DFT results

Formula  Symmetry  Method  Layer work function [eV]  Layer net moment [μB per formula unit]  Layer thickness between outermost nuclei [Å]  Layer strain when freed [%]  Layer spacing in the crystal [Å]  Shortest contact between layers [Å]
PdIr3Se8  C2/m  r2SCAN+rVV10  5.65  2.99  2.72  -2.0  5.05  3.16